Simulation summary

At the r2SCAN+U+rVV10 level, LiCr5Si8O24 (space group C2) (remark: the magnetic order is undecided) shows a net magnetic moment of 15.00 μB per formula unit.
According to r2SCAN, BaSrCuHgO4 (space group P4mm) has a net magnetic moment of 0.00 μB per formula unit.